DFT results

Al3Ge2La3Zn (space group No. 189) by r2SCAN => shear modulus G 26.2 GPa, modulus of elasticity in tension 69.8 GPa, Poisson's ratio σ 0.34, D_calc 5.68 g/cc, K 69.9 GPa, universal anisotropy factor A_U 6.1
Sr2LuBiO6 (space group P21/c), (010) surface, 8.9 Å film by r²SCAN+D4 => conduction band minimum below the vacuum level 4.6 eV